WNb2Mo3 (No. 123) was studied in PET-OMAD-S (machine-learned potential), where its volume of the unit cell equals 96.14 Å³, its number of formula units Z equals 1 and its volume per atom equals 16.02 Å³.
Within DFT (LDA), aluminum arsenide is found to have a volume of the unit cell of 181.1 Å³, a number of atoms in the cell of 8 and a volume per atom of 22.63 Å³.
Within PET-OMat-S (machine-learned potential), Pd2CuSb (Immm) (remark: doubtful) is found to have a volume of the conventional unit cell of 129.3 Å³, a number of formula units Z of 2 and a volume per atom of 16.17 Å³.
Within HSEsol, Ba8CrRh7F40 (P-1) is found to have a cell volume (56 atoms) of 783.4 Å³.
Ti2Ru6C (No. 225) was studied in DFT (r2SCAN), where its unit-cell volume (36 atoms) equals 477.8 Å³.
Within rVV10, MgCdZn2O4 (No. 25) is found to have a conventional cell volume of 106.5 Å³, a number of formula units Z of 1 and a volume per atom of 13.31 Å³.
Within r2SCANh, K3O(N3) (No. 65) is found to have a cell volume V (Z = 2) of 279.4 Å³ and a volume per atom of 19.96 Å³.
Within DFT (r2SCAN), Mo3CH2 (No. 71) is found to have a unit cell volume of 111.7 Å³ and a number of atoms in the cell of 12.
CoHfGeTe2 (No. 129) was studied in DFT (r2SCAN), where its volume of the unit cell equals 240.0 Å³ and its number of atoms in the cell equals 10.
Within DFT-PBE, Ga5AlP6 (No. 8) is found to have a unit-cell volume (Z = 2) of 500.4 Å³.
Within mBEEF, Ta2NiPtSi2 (P-4m2) is found to have a conventional cell volume of 95.25 Å³, a number of atoms in the cell of 6 and a volume per atom of 15.87 Å³.
Within PBE+D3(BJ), Sn2GeSe6 (No. 162) is found to have a conventional cell volume of 221.5 Å³ and a number of formula units Z of 1.
Within MACE-MPA-0 (machine-learned potential), Cd5BeS5Te (P3m1) is found to have a conventional cell volume (12 atoms) of 309.1 Å³.
Ge2Ga2O5 (No. 164) was studied in rev-vdW-DF2, where its volume of the conventional unit cell (Z = 1) equals 107.0 Å³.
In2Al5Sb7 (No. 119) was studied in DFT-PBEsol, where its unit cell volume (Z = 2) equals 857.5 Å³ and its volume per atom equals 30.63 Å³.
Heusler Co2TiSn (Fm-3m) was studied in LAK, where its unit cell volume equals 235.5 Å³ and its number of atoms in the cell equals 16.
Y2Sc2AlN5 (No. 12) was studied in DFT-PBEsol, where its unit cell volume (20 atoms) equals 240.0 Å³.
Ba2BiAlO6 (No. 186) was studied in DFT (r2SCAN), where its cell volume V equals 551.6 Å³, its number of formula units Z equals 4 and its volume per atom equals 13.79 Å³.
Within hybrid DFT (HSE06), RbLuHf2O6 (No. 164) is found to have a unit cell volume of 133.2 Å³ and a number of formula units Z of 1.
Sc4CS3 (No. 58) was studied in DFT (r2SCAN), where its cell volume V (16 atoms) equals 266.2 Å³.
Mg2CdO3 (No. 164) was studied in HSEsol, where its volume of the unit cell equals 61.68 Å³ and its number of atoms in the cell equals 6.
BiSbS2F2 (No. 31) was studied in DFT (LDA), where its unit cell volume equals 211.6 Å³ and its number of atoms in the cell equals 12.
Within optB86b-vdW, LaBi2Te4I (P3m1) is found to have a unit cell volume of 299.8 Å³ and a number of formula units Z of 1.
Within DFT (r2SCAN), PtRh3Cu2Al10 (No. 38) is found to have a volume of the unit cell of 444.9 Å³ and a number of formula units Z of 2.
Within DFT-PBEsol, ZnHf2O5 (No. 63) is found to have a unit cell volume (32 atoms) of 422.1 Å³ and a volume per atom of 13.19 Å³.
YPd3S4 (No. 223) was studied in DFT (r2SCAN), where its volume of the unit cell equals 297.0 Å³ and its number of atoms in the cell equals 16.
Ti8C3N5 (No. 166) was studied in DFT (r2SCAN), where its unit cell volume (hexagonal axes) equals 466.1 Å³ and its number of formula units Z equals 3.
Within r2SCAN+U, Fe3O2F4 (No. 38) is found to have a conventional cell volume (Z = 4) of 409.3 Å³.
Within r2SCANh+SOC, Mg3HgS4 (Cmmm) is found to have a unit cell volume of 296.5 Å³ and a number of formula units Z of 2.
Within DFT (r2SCAN), Rb2MgZn2Se4 (No. 12) is found to have a unit cell volume (Z = 2) of 477.9 Å³.
Within PET-OMat-S (machine-learned potential), Y3Ga (P4/mmm) is found to have a unit-cell volume of 112.4 Å³ and a number of atoms in the cell of 4.
PbSnSSe (R3m) was studied in DFT-PBEsol, where its conventional cell volume (hexagonal axes) equals 311.6 Å³ and its number of formula units Z equals 3.